Simulation summary

[HSE06] monoclinic HfO₂, Si–N complex (Si(Hf)–N(O)) (remark: N_O–Si_Hf(+5) can rearrange into a lower defect; shallow levels aren't counted): highest stable charge state = 5 e
[HSE06] wurtzite AlN, Ga–C complex (Ga(Al)–C(N)) (remark: C_N–Ga_Al(+5) may not be converged; shallow levels aren't counted): highest stable charge state = 5 e